derived from displacements and Berry phases for the dielectric response (r2SCAN) gives V<sub>4</sub>Sr<sub>4</sub>O<sub>11</sub> (space group C2, no. 5) an ω<sub>min</sub> of the polar optical modes of 79 1/cm.

derived from displacements and Berry phases for the dielectric response (r2SCAN+U) predicts that Mn5V4O12 (space group C2/c) has an ω<sub>min</sub> of the polar optical modes of 88 1/cm.